First-principles data

cubic europium titanate by r2SCAN+D4 => unit cell volume (5 atoms) 58.90 Å³
Y$_5$Pt$_2$O$_{12}$ (space group C2/m, No. 12) by DFT (r2SCAN) => unit cell volume (38 atoms) 503.9 Å³